Computed values

Pd$_{3}$Ag$_{2}$Ga (Cmmm, orthorhombic) | DFT-r2SCAN | real permittivity ε′ at 633 nm: -7.1 | ε$_{2}$ at 633 nm: 13
VMnCo$_{4}$Si$_{2}$ (R-3m, rhombohedral) | DFT-r2SCAN | imaginary part of the interband dielectric function at 0.5 eV: 26 | imaginary part of the interband dielectric function at 0.75 eV: 19 | imaginary part of the interband dielectric function at 1 eV: 16 | imaginary part of the interband dielectric function at 1.25 eV: 21 | imaginary part of the interband dielectric function at 1.5 eV: 25 | imaginary part of the interband dielectric function at 2 eV: 14
Nd$_{2}$MgSnO$_{6}$ (P2$_{1}$/c, monoclinic), temperature: 300 K | DFT-r2SCAN | size of cubic forces relative to harmonic forces in per cent for classical thermal motion: 15 | Γ$_{4ph}$ as a percentage of Γ$_{total}$ for heat-carrying phonons: 7 | coherence contribution to lattice thermal conductivity in percent: 7
NaSb$_{3}$O$_{8}$(101) surface (P2$_{1}$/c, monoclinic) | DFT-r2SCAN | surface energy per unit area: 1.31 J/m2
Rb2Ba3Cu2Sb2S10 (C2/m) | r2SCAN+rVV10 and r2SCAN | dimensionless Fröhlich coupling strength for electrons: 2.53 | polaronic binding energy of a conduction electron: 55 meV | electron polaron mass: 1.6 m0 | hole–LO-phonon Fröhlich coupling α$_{h}$: 4.30 | hole polaron binding energy: 95 meV | average ħω_LO: 21 meV
VNiGa (P-62m) | DFT-r2SCAN | intraband plasma frequency: 1.85 eV | rms electron group velocity at E$_{F}$: 1.29 ×10⁵ m/s | ρλ: 19.8 ×10⁻¹⁶ Ω m² | ω$_{p}$,min: 1.71 eV | maximum plasma energy ħω_p: 2.09 eV | electrical resistivity times electron mean free path (ρ·λ) for transport along the best axis: 16.0 ×10⁻¹⁶ Ω m²
SnSe$_{1.741}$Te$_{0.259}$ (P-3m1, trigonal), random substitutional alloy | r2SCAN+rVV10 | mixing enthalpy: 8.1 meV atom⁻¹ | mixing enthalpy interaction parameter: 0.108 eV per shared site | ρ: 5.87 g/cm3 | (V − V$_{Vegard}$)/V$_{Vegard}$: 0.8 %
Sc$_{2}$VAl$_{3}$ (R-3m, rhombohedral) | DFT-r2SCAN | CIELAB lightness L*: 79 | color coordinate a*: -3 | b* value: 2 | C*$_{ab}$: 3
ScCr(BO$_{3}$)$_{2}$ (R-3, rhombohedral) | Boltzmann equation in r2SCAN+U | wave-like tunneling fraction of the lattice thermal conductivity at 300 K from the Boltzmann transport equation with r2SCAN+U: 1.25 % | mean phonon Γ/ω at 300 K (r2SCAN+U BTE): 0.69 %
RuOs$_{3}$Te$_{4}$Se$_{4}$ (C2/m, monoclinic) | PET-MAD-S 1.6 (machine-learned potential) | arithmetic mean of the Voigt and Reuss shear moduli: 80.48 GPa | VRH Young's modulus: 195.1 GPa | highest Γ-point phonon frequency of the simulation cell: 262.0 cm⁻¹ | formation energy referenced to the P2/m phases of OsTeSe and RuTeSe: 0.778 meV atom⁻¹ | polycrystalline Poisson's ratio ν (Hill average): 0.212 | speed of sound (longitudinal, polycrystalline): 4.747 km s⁻¹
Na3NdAc2Te6 (C2/m) | r2SCAN+rVV10 (remark: 4f levels left out) | energy above the convex hull: 5 meV atom⁻¹ | ρ: 5.64 g/cm3 | SOC-corrected formation energy: -1.602 eV per atom
Ti$_{4}$CoZn$_{3}$ (P4/mmm, tetragonal), neutral point defect Co$_{\mathrm{Zn}}$ (next to 8 Ti and 6 Zn), simulation box of 32 atoms | DFT-r2SCAN | average displacement of first-nearest-neighbor atoms away from the defect site: -0.036 angstrom | maximum change in position of a host atom: 0.083 angstrom
La$_{2}$O$_{2}$Se (lanthanum oxyselenide) (P-3m1, trigonal), point defect Mg$_{\mathrm{La}}$ | r2SCAN with HSE06 band edges (remark: further charges may be stable) | 300 K emission peak width (FWHM) for capture of a CBM electron by the 0 charge state: 0.38 eV
BaSrCu4V4O16 (I-42d) | r2SCAN+U | largest sphere-integrated spin magnetisation: 0.71 Bohr magnetons | splitting between spin-up and spin-down bands averaged over the top 1 eV of filled states: 0.013 eV | avg. spin splitting (CBM to CBM + 1 eV): 0.015 eV | energy by which the best altermagnetic configuration is favored over the best non-altermagnetic one: 0.0 meV per magnetic atom
ordered W$_{0.25}$Mo$_{0.75}$C(100) surface (Pmn2$_{1}$, orthorhombic), 5.8 Å thick film | DFT-r2SCAN | mean nearest-neighbour distance: 2.086 angstrom | slab thickness between the outermost nuclei: 4.168 angstrom | minimum interatomic distance: 2.023 angstrom
Y2IrPd3Ga4 (P-4m2) | DFT-r2SCAN | shortest Pd–Ga distance: 2.44 angstrom | shortest Ir–Ga distance: 2.49 angstrom | shortest Y–Ga distance: 3.18 angstrom
TiPt$_{2}$S$_{6}$ (C2/m, monoclinic) | rVV10 | atomic volume: 20.3 Å³ per atom
LaPd$_{6}$Au (P4/mmm, tetragonal) | DFT-r2SCAN | R(450 nm): 55 % | R(550 nm): 47 % | R(633 nm): 48 % | R(650 nm): 49 %
BiNiO$_{3}$ (bismuth nickelate) (R3, rhombohedral) | DFT-r2SCAN | Curie temperature (Tc): 227 K | T$_{MFA}$: 318 K | θ$_{CW}$: -322 K | total magnon bandwidth W$_{mag}$: 92 meV; vs lab value: BiNiO3 (perovskite, P-1): Curie temperature = 290 K, Curie-Weiss temperature = -262 K
lead chloride (001) (Pnma) with a boron nitride (0001) (P6$_{3}$/mmc) overlayer | r2SCAN+rVV10 | work per unit area to separate the interface into two free surfaces: 0.28 J/m2 | minimum distance across the interface d$_{min}$: 3.15 angstrom | interfacial dipole: -0.14 eV
thenardite (anhydrous sodium sulfate), (010) facet, 2 O termination above Na, from the bulk band edges | DFT-r2SCAN | surface EA: 1.53 eV
CsTl5O8 (C2/m) | DFT-r2SCAN | shortest Tl–O distance: 2.12 angstrom | shortest Cs–O distance: 3.09 angstrom
Cs$_{2}$Te$_{3}$ (Cmc2$_{1}$, orthorhombic), uniaxially strained by -1% along [100] | DFT-PBEsol | effective mass of electrons: 0.65 m0
Mn3O4F2 (P21/c) | DFT-HSE06 | calculated lowest direct bandgap: 1.79 eV